Simulation summary

intermetallic YPtAu4 (space group F-43m, cubic) | SevenNet-l3i5 (machine-learned potential) | cell volume 472.5 Å³ | number of atoms in the cell 24 | volume per atom 19.69 Å³
P7 Pt8 Sb5 Sr2 (space group P1, triclinic) | r2SCAN | unit cell volume 445.3 Å³ | number of formula units Z 1
C1 Ge5 Si5 Sn1 (space group P3m1, trigonal) | PET-OMAD-S (machine-learned potential) | unit cell volume (Z = 1) 243.5 Å³ | volume per atom 20.29 Å³
SbAlAs2 (space group P3m1) | MACE-MPA-0 (machine-learned potential) | conventional cell volume 127.0 Å³ | number of formula units Z 1
NaFe4Sb12 skutterudite | PBE | unit cell volume 779.6 Å³ | number of formula units Z 2 | volume per atom 22.93 Å³
As8 Ba3 Ca1 Ce3 Th1 (space group R-3m, rhombohedral) | r2SCAN+rVV10 | cell volume (hexagonal axes, Z = 3) 1434 Å³
gallium phosphide (GaP) (space group P6_3/mmc, hexagonal) | GFN1-xTB (tight binding) (remark: doubtful: it relaxed to a cell whose proportions differ from the given one's by over 8%) | conventional cell volume 123.0 Å³ | number of atoms in the cell 4
intermetallic AlAg3 (space group Pm-3m, cubic) | PBEsol | conventional cell volume (Z = 1) 64.84 Å³
intermetallic TiAuIn (space group P6_3/mmc, hexagonal) | r2SCAN+rVV10 | unit cell volume (6 atoms) 109.2 Å³
magnesium copper indium sulfide (Mg2CuInS4) (space group I-42m, tetragonal) | PBEsol | conventional cell volume 346.0 Å³ | number of atoms in the cell 16
intermetallic CsLi4Au (space group I4/mcm, tetragonal) | r2SCAN | cell volume 742.3 Å³ | number of formula units Z 4 | volume per atom 30.93 Å³
Al4 As3 Ga1 P2 (space group Imm2, orthorhombic) | PBEsol | conventional cell volume 436.0 Å³ | number of formula units Z 2
intermetallic Ba4Pd3In (space group Pmm2, orthorhombic) | r2SCAN | unit cell volume (8 atoms) 267.8 Å³
hafnium ruthenium palladium phosphide (Hf2RuPdP2) (space group P-4m2, tetragonal) | LDA | unit cell volume 101.8 Å³ | number of atoms in the cell 6
intermetallic IrCu5 (space group P4/mmm, tetragonal) | HSE06 | unit-cell volume (Z = 1) 74.42 Å³
TlSe-type TlInS2 (space group I4/mcm) | r2SCAN | unit cell volume (Z = 4) 418.0 Å³ | volume per atom 26.13 Å³
SmCuP2 (space group I4/mmm) | r2SCAN | cell volume V 281.6 Å³ | number of atoms in the cell 16
cesium lithium osmium oxide (CsLiOs2O6) (space group P6_3/mmc, hexagonal) | r2SCAN | unit cell volume (20 atoms) 276.2 Å³ | volume per atom 13.81 Å³
strontium boride (SrB6) (space group Pm-3m, cubic) | PBE | unit cell volume 74.50 Å³ | number of formula units Z 1
Sc13N15 (space group P4/nmm) | r2SCAN | unit cell volume 665.8 Å³ | number of formula units Z 2
strontium antimonide (Sr2Sb) (space group I4/mmm, tetragonal) | LDA | cell volume (12 atoms) 412.5 Å³
LiLuTe2 (space group P-3m1) | PET-MAD-S 1.6 (machine-learned potential) | conventional cell volume (4 atoms) 109.6 Å³ | volume per atom 27.40 Å³
magnesium beryllium nitride (MgBe6N4) (space group R-3m, rhombohedral) | r2SCAN | unit cell volume (hexagonal axes) 245.8 Å³ | number of atoms in the cell 33
magnesium zinc oxide (MgZn3O4) (space group P-43m, cubic) | r2SCAN | conventional cell volume 94.74 Å³ | number of atoms in the cell 8
N6 Re3 Si2 W3 (space group P3m1, trigonal) | r2SCAN | cell volume V (Z = 1) 158.9 Å³
Al1 Co2 Cu2 In1 Ti2 (space group P-4m2, tetragonal) | PBEsol | cell volume V (8 atoms) 106.3 Å³ | volume per atom 13.29 Å³
Pb1 S2 Se2 Sn3 (space group Cmmm, orthorhombic) | WC | cell volume V 417.3 Å³ | number of formula units Z 2
InAl4BN6 (space group P3m1) | PBEsol | cell volume V (Z = 1) 126.1 Å³
bismuth titanium ruthenium oxide (BiTiRuO6) (space group P312, trigonal) | r2SCAN | cell volume (Z = 1) 113.7 Å³ | volume per atom 12.63 Å³
aluminum indium gallium arsenide (AlIn2GaAs4) (space group P-42m, tetragonal) | LDA | cell volume 197.1 Å³ | number of formula units Z 1
intermetallic LaPdGa (space group Pnma, orthorhombic) | r2SCAN | cell volume V (12 atoms) 260.6 Å³ | volume per atom 21.72 Å³
intermetallic Ba6Sr5Mg (space group C2/m, monoclinic) | r2SCAN | conventional cell volume 1388 Å³ | number of atoms in the cell 24